DFT results

compound & symmetry & system & theory & result \\
\hline
Pd2Se3 & Cmcm & two-dimensional (2D) nanosheet, 1 layer & r2SCAN+D3(BJ) & cleavage energy 0.38 J/m² \\
FeScSb2O6 & P21/c & - & r2SCAN+U+rVV10 & calculated least direct gap 1.23 eV \\